Computed values

| Crystal | Symmetry | Functional | Remark | B/G | Longitudinal speed of sound [km s⁻¹] | Shear wave velocity [km s⁻¹] | Mean sound speed [km s⁻¹] | ΘD [K] | κph,min [W/mK] |
|---|---|---|---|---|---|---|---|---|---|
| hexagonal AuMn4C2As | P-6m2 | r²SCAN | metallic, and in good metals electrons carry most of the heat | 1.98 | 5.52 | 3.03 | 3.38 | 442 | 1.2 |
| NaHSO4·H2O | Cc | r²SCAN | - | 2.07 | 4.66 | 2.53 | 2.82 | 381 | 1.1 |